Formula & Space group & System & Functional & Result \\
\hline
AuAsO$_4$ & C2/c & Ge$_\text{As}$ defect & the study of a defect in DD-RSH-CAM (with r2SCAN's lattice and size correction) & donor level below the CBM (DD-RSH-CAM) 5.37 eV; E$_A$ − E$_{VBM}$ of the defect (DD-RSH-CAM) 2.54 eV; DD-RSH-CAM depth of the defect's deepest level from the nearer band edge 2.54 eV \\
CaY$_2$O$_4$ & Fd$\bar{3}$m & H$_\text{i}$ defect & the study of a defect in DD-RSH-CAM (with r2SCAN's lattice and size correction) & donor level below the CBM (DD-RSH-CAM) 2.05 eV; E$_A$ − E$_{VBM}$ of the defect (DD-RSH-CAM) 5.28 eV; DD-RSH-CAM depth of the defect's deepest level from the nearer band edge 2.05 eV; formation energy of interstitial H⁺ with the Fermi level at the valence band maximum (DD-RSH-CAM, H$_2$ gas reference) -3.21 eV \\